DFT results

- rubidium lithium thallium iodide RbLiTlI₃ [P2₁/m, no. 11]: r²SCAN+rVV10 average Bader volume of Rb 30.1 Å^3, average Bader volume of Li 4.2 Å^3, average Bader volume of Tl 32.9 Å^3, average Bader volume of I 56.0 Å^3
- intermetallic HfZrNiCu [Amm2, no. 38]: DFT (r2SCAN) net spin magnetisation including spin-orbit coupling 0.46 μB per formula unit